DFT results

Formula & Space group & Theory & Remark & Result \\
\hline
Ti7Ga3 & C2/m & r2SCAN & metallic, and in good metals electrons carry most of the heat & bulk modulus divided by modulus of rigidity 2.16; P-wave velocity V$_{P}$ 5.67 km s⁻¹; speed of sound (transverse waves) 3.03 km s⁻¹; average elastic wave velocity v$_{m}$ 3.39 km s⁻¹; Θ$_{D}$ 398 K; minimum lattice thermal conductivity κ$_{min}$ 1.0 W/(m K) \\
tetragonal ThPoO & P4/nmm, no. 129 & r²SCAN shifted to the HSE06 gap with spin–orbit coupling & - & static refractive index n(0) 3.23; ε$_{inf}$ 10.5; index of refraction at 589 nm 3.62; Δn (long-wavelength limit) 0.568; birefringence at a wavelength of 589 nm 0.322; photon energy hν at the 1 per micron onset of direct absorption 0.63 eV \\
tetragonal B$_{18}$C$_{5}$N$_{17}$ & I$\bar{4}$, no. 82 & r2SCAN & - & magnetic moment 0.00 μB/atom \\
LiAgAl & P3m1 & r2SCAN & - & ρλ along the worst axis 20.1 ×10⁻¹⁶ Ω m² \\